| Compound | Space group | System | Functional | Result |
|---|---|---|---|---|
| NbMoS2Se2 | - | As incorporated on the S sublattice (As_S) (next to 1 Mo and 2 Nb) in a sheet, 1 of 12 replaced | PET-OMAD-S (machine-learned potential) | substitution energy 1.96 eV |
| Ba2SrSeO6 | Fm-3m | P incorporated on the O sublattice (P_O), 1 of 24 replaced | LDA | calculated widest gap near the Fermi level 1.566 eV; calculated gap between filled and empty levels 0.000 eV |